1. Eu5SiO4Cl6 in C2/c: r²SCAN calculated smallest direct gap 1.16 eV
2. cubic CdZn₃Se₄ in P4̄3m, (Cd_Zn + Zn_Cd) defect complex, charge: 0: r²SCAN swap energy ΔE_swap for two nearby atoms -0.07 eV
3. rhombohedral CaNi(SeO₄)₂ in R3̄: r2SCAN+U Bader volume averaged over Ca sites 13.4 Å³, Bader volume averaged over Ni sites 8.8 Å³, Bader volume averaged over Se sites 7.9 Å³, Bader volume averaged over O sites 13.3 Å³
4. PdCoO₂ delafossite: PBEsol+DMFT long-time d-shell moment in the paramagnet (maximum over sites) 0.095 μ_B, largest instantaneous d-electron local moment 1.030 μ_B, effective mass enhancement 1.245